Calculated properties

r2SCAN meta-GGA run on Ca4Au9Al13 (P-6m2) finished: real part of the dielectric constant at a wavelength of 633 nm = -12, Im(ε) at 633 nm = 12
r2SCAN meta-GGA run on orthorhombic AlFeTi (Cmcm, #63) finished: real part of the dielectric constant at a wavelength of 633 nm = 2.9, Im(ε) at 633 nm = 19
r2SCAN meta-GGA run on tetragonal Zn4AuY5 (P4/mmm, #123) finished: real part of the dielectric constant at a wavelength of 633 nm = 0.74, Im(ε) at 633 nm = 15
r2SCAN meta-GGA run on orthorhombic Mo4Sc2Si5 (Ibam, #72) finished: real part of the dielectric constant at a wavelength of 633 nm = 12, Im(ε) at 633 nm = 25